| crystal | symmetry | system | functional | remark | result |
|---|---|---|---|---|---|
| C10H10MnN8O6 | P-1 | - | r2SCAN+rVV10 | - | mean local plus induced spin moment per Mn atom 5 Bohr magnetons |
| Y2Cu2O2TeS | P4mm | - | r²SCAN | - | root-mean-square displacement of Y along one axis at 298 K 0.077 angstrom; root-mean-square displacement of Cu along one axis at 298 K 0.141 angstrom; root-mean-square displacement of O along one axis at 298 K 0.080 angstrom; root-mean-square displacement of Te along one axis at 298 K 0.097 angstrom; root-mean-square displacement of S along one axis at 298 K 0.101 angstrom |
| InNbS2 | P-6m2 | - | r²SCAN | - | In 5s PDOS per atom integrated over occupied states 1.5; occupied In 5s band center relative to the Fermi level -4.28 eV; In 5p PDOS per atom integrated over occupied states 1.3; Nb 4d PDOS per atom integrated over occupied states 4.2; S 3p PDOS per atom integrated over occupied states 4.4; occupied S 3p band center relative to the Fermi level -3.97 eV |
| Mn₃MoNbP₅ | P6₃mc | - | r2SCAN+rVV10 | the magnetic order is undecided | net magnetic moment μ 0.3 Bohr magnetons per atom |
| NpAlAcO₆ | P312 | - | r2SCAN+U | - | net magnetic moment μ 0.1 Bohr magnetons per atom |
| TaCsTe₃ | P6₃/mmc | - | PBEsol+DMFT at 600 K with a fixed double counting, paramagnetic | - | band gap of the paramagnetic state from DMFT 0.0 eV; mass renormalisation factor within DMFT 1.00; Sommerfeld constant per formula unit calculated within DMFT 2.9 mJ/(mol K²); maximum DMFT instantaneous local moment √⟨m_z²⟩ 1.63 Bohr magnetons; largest long-lived local moment along one axis in paramagnetic DMFT 0.00 Bohr magnetons |
| Ge₂P₂S₆ | P2₁/c | at 600 K | r²SCAN | - | κL along a 1.4 W/(m K); κ_lat (b axis) 0.55 W/(m K); κL along c 0.93 W/(m K) |
| C₃H₄N₄O₂ | P2₁/c | - | r2SCAN+rVV10 shifted to the HSE06 gap | - | static refractive index n(0) 1.64; electronic part of the relative permittivity (εel) 2.70; 589 nm refractive index 1.66; double refraction at long wavelengths 0.195; optical birefringence at 589 nm 0.205; Abbe number 53 |